DFT results

| Crystal | Space group | Functional | Unit-cell volume [Å³] | Number of atoms in the cell | Volume per atom [Å³] |
|---|---|---|---|---|---|
| α-cristobalite SiO2 | P41212 | GGA-PBE | 184.3 | 12 | 15.36 |